| Crystal | Symmetry | Theory | Unscreened plasma energy of free electrons [eV] | Lowest plasmon [eV] | Sunlight absorbed by an opaque piece [%] | Daylight through a 10 nm film [%] | Mean interband ε2 from 800 to 2500 nm |
|---|---|---|---|---|---|---|---|
| TaFe4In | F-43m | r2SCAN | 2.31 | 16.02 | 41 | 19 | 48 |